First-principles data

## V₄BaO₉ in P2/c, at T = 300 K
r2SCAN+U results
frequency at 50% cumulative lattice thermal conductivity: 54 1/cm
frequency at 90% cumulative lattice thermal conductivity: 215 1/cm

## AlAsSiSe in P3m1
HSE06+D3 results
average volume per atom: 24.2 Å³ per atom

## (130) CoTa₄C₂ surface in Cmcm
r²SCAN results
vacuum work function: 4.42 eV

## C₁₅H₁₂AgF₃N₄O₃S in P-1
r2SCAN+rVV10 results
Vzz(Ag): -13.0 ×10²¹ V/m²
EFG asymmetry parameter η at the Ag site: 0.40
Vzz(S): -1.81 ×10²¹ V/m²
EFG asymmetry parameter η at the S site: 0.83
magnitude of e²qQ/h at the S site: 3.04 MHz
highest-frequency S NQR line: 1.68 MHz

## (10-10) CuRbCs₄Sb₂ surface in R-3m, slab thickness = 9.1 Å
GGA-PBEsol results
surface energy per unit area: 0.24 J/m²

## FeTiGe in P-62m
r²SCAN results
average volume per atom: 14.1 Å³ per atom

## Au₃K₃Sb₂ in R-3m, O substituting for Sb (O_Sb), at the chemical potential limit most favorable to the defect
r2SCAN+rVV10 with HSE06 band edges results
ΔEf(q = +1) with the Fermi energy at the VBM: 1.47 eV
ΔEf(q = 0) with the Fermi energy at the VBM: 2.44 eV
ΔEf(q = -1) with the Fermi energy at the VBM: 3.47 eV

## BiLa₆P₂S₃ in C2/m
r2SCAN+rVV10 results
11 component of the elastic stiffness tensor in Voigt notation: 165 GPa
12 component of the elastic stiffness tensor in Voigt notation: 27.2 GPa
13 component of the elastic stiffness tensor in Voigt notation: 30.3 GPa
22 component of the elastic stiffness tensor in Voigt notation: 132 GPa
23 component of the elastic stiffness tensor in Voigt notation: 70.3 GPa
33 component of the elastic stiffness tensor in Voigt notation: 124 GPa

## GaPdCa₂ in R3m
r2SCAN+rVV10 results
450 nm reflectance: 53 %
550 nm reflectance: 59 %
633 nm reflectance: 66 %
650 nm reflectance: 68 %

## HgMnBr3 in C2/m
r2SCAN+U+rVV10 results
modulus of the Mn atomic spin moment with SO coupling: 4.51 Bohr magnetons

## NiPdGe in P4/nmm
GGA-PBEsol results
formation energy from the elements: -0.51 eV per atom

## Rb2Zn3S4 in Ibam, at 300 K
r²SCAN results
lattice thermal conductivity: 1.5 W/m·K
kL (no isotope scattering): 1.5 W/m·K
lattice thermal conductivity at a crystallite size of 100 nm: 1.2 W/m·K
lattice thermal diffusivity: 0.91 mm²/s
constant-volume heat capacity: 1.61 MJ/(m³ K)
heat-capacity-weighted anharmonic linewidth (% of frequency): 3.2

## GaMgF₃ in R3m
r2SCAN+rVV10 results
net magnetization: 0.00 μB/atom

## CdAuSb in F-43m
HSE results
bandgap calculated with spin–orbit coupling (SOC): 0.00 eV

## CsCoS₂O₈ in P-1
r2SCAN+U results
bulk modulus B0: 30 GPa

## junction between InₓGa₁₋ₓAs (x = 0.3125) and InₓAl₁₋ₓP (x = 0.3125) on In₀.₂₅Ga₀.₇₅As(001)
HSE06 + spin-orbit coupling results
ΔEc (In₀.₃₁₂₅Al₀.₆₈₇₅P relative to In₀.₃₁₂₅Ga₀.₆₈₇₅As): 0.387 eV
ΔEv (In₀.₃₁₂₅Ga₀.₆₈₇₅As relative to In₀.₃₁₂₅Al₀.₆₈₇₅P): 0.682 eV
theoretical bandgap of In₀.₃₁₂₅Ga₀.₆₈₇₅As: 0.809 eV
theoretical bandgap of In₀.₃₁₂₅Al₀.₆₈₇₅P: 1.88 eV

## Pd₄Ti₂HfAs₄ in Pm
HSE06 + spin-orbit coupling results
carrier concentration n = p in the undoped material at 300 K: 1.8e+20 cm⁻³
carrier concentration n = p in the undoped material at 600 K: 2.4e+20 cm⁻³
carrier concentration n = p in the undoped material at 900 K: 3.4e+20 cm⁻³

## calcium difluoride in P-62m
r²SCAN results
B/G ratio: 2.09
longitudinal acoustic velocity: 6.72 km/s
transverse wave speed cT: 3.64 km/s
Debye-averaged speed of sound: 4.06 km/s
T_Debye: 526 K
κph,min: 1.5 W/m·K
expt.: CaF2 (Fm-3m): transverse speed of sound = 3.64 km/s (isotropic average); CaF2 (fluorite, Fm-3m): longitudinal speed of sound = 6.66 km/s (polycrystal); CaF2 (phase not stated): Debye temperature = 474 K (17 to 328 K, calorimetric, mean value fitted over the temperature range, heat capacity Debye fit)

## fluorite cadmium difluoride in Fm-3m
OFR2 results
C33: 186 GPa
C44: 22.6 GPa
C66: 22.6 GPa
expt.: C44 = 21.8 GPa (cubic)

## PtRhHf in P6₃/mmc
r²SCAN results
density of states at the Fermi level: 0.56 per eV per atom

## NiTi₅Sb₃ in P6₃/mcm, double counting: fixed, bands: pbesol, kelvin: 600
PBEsol+DMFT at 600 K with a fixed double counting, paramagnetic results
Eg (DMFT, paramagnetic): 0.0 eV
ratio of the DMFT effective mass to the band mass: 1.27
DMFT-calculated electronic heat capacity coefficient per f.u.: 23.2 mJ/(mol K²)
maximum persistent local moment μ_loc (one Cartesian component, paramagnetic DMFT): 0.19 Bohr magnetons
maximum instantaneous local moment along a single axis (DMFT): 1.68 Bohr magnetons

## Ho₂CuS₂O₁₄Te₂ in P-1
r²SCAN results
B/G ratio: 1.63
longitudinal acoustic velocity: 4.45 km/s
transverse wave speed cT: 2.58 km/s
Debye-averaged speed of sound: 2.86 km/s
T_Debye: 361 K
κph,min: 0.96 W/m·K

## Al₃CuIrMo₃ in P3m1
r²SCAN results
cell parameter a: 4.262 Å
c-axis length: 7.942 Å
D_calc: 8.302 g/cm^3
mean NN distance: 2.576 Å

## Ba2MnO4 in Pnma
r2SCAN+U results
antiferromagnetic transition temperature: 6.7 K
mean-field ordering temperature: 20 K
Curie–Weiss temperature: -19 K
spin-wave bandwidth: 4.3 meV
maximum magnon velocity: 1.9 km/s
lowest magnon velocity: 0.24 km/s